| Crystal | Space group | Theory | Result |
|---|---|---|---|
| AgFe₂Ni₃ | P4/mmm, No. 123 | MS1 | cell volume (Z = 1) 71.80 Å³ |
| AlInO₃ | P6₃/mmc, No. 194 | DFT (r2SCAN) | cell volume 108.9 Å³; number of formula units Z 2 |
| Al₃AsP₂ | Imm2, No. 44 | GFN1-xTB (tight binding) | cell volume (Z = 2) 257.1 Å³ |
| LaSe₅Th₄ | C2/m, No. 12 | r2SCAN+rVV10 | cell volume 526.4 Å³; number of atoms in the cell 20 |
| Bi₂O₆U | P3̄m1, No. 164 | MACE-MPA-0 (machine-learned potential) | cell volume 128.6 Å³; number of formula units Z 1 |
| Cu3Au4 | I4/mmm | DFT (r2SCAN) | cell volume (14 atoms) 209.4 Å³ |
| Co₃Sc₂Si₃Zr | Pnma, No. 62 | DFT (r2SCAN) | cell volume (36 atoms) 528.1 Å³; volume per atom 14.67 Å³ |
| AlAs₂B₃N₂ | Imm2, No. 44 | DFT (r2SCAN) | cell volume 250.1 Å³; number of atoms in the cell 16 |
| Zr3Ni8Au | P3m1 | DFT (r2SCAN) | cell volume (12 atoms) 161.0 Å³ |
| AsGa₆P₅ | P31m, No. 157 | hybrid DFT (HSE06) | cell volume 249.5 Å³; number of atoms in the cell 12 |
| wurtzite MgSe | P63mc | DFT-PBEsol | cell volume (Z = 2) 104.6 Å³ |
| AlAs₅BGa₃ | Imm2, No. 44 | rev-vdW-DF2 | cell volume (Z = 2) 432.7 Å³; volume per atom 21.64 Å³ |